Simulation summary

At the DFT (r2SCAN) level, monoclinic AcZnTaO5 [C2/c] shows a mean Bader basin volume (Zn) of 10.9 Å³, a mean Bader basin volume (Ac) of 21.8 Å³, a mean Bader basin volume (Ta) of 8.9 Å³ and a mean Bader basin volume (O) of 14.1 Å³. At the r2SCAN+U level, Cs3CuHg2F9 [C2/m] shows a nearest neighbours (Cu–F) of 1.94 Å, a nearest neighbours (Hg–F) of 2.21 Å and a nearest neighbours (Cs–F) of 3.02 Å. According to DFT (r2SCAN), tetragonal ordered Ge0.5Si0.5O2 [I-4] has an elastic constant (C11) of 72.8 GPa, an elastic constant (C12) of -19.2 GPa, an elastic constant (C13) of 22.0 GPa, an elastic constant (C33) of 69.8 GPa, an elastic constant (C44) of 22.4 GPa and an elastic constant (C66) of 23.8 GPa. At the DFT (r2SCAN) level, orthorhombic YSc2Ir [Cmcm] shows a net spin moment (with spin-orbit coupling) of 0.86 μB per formula unit.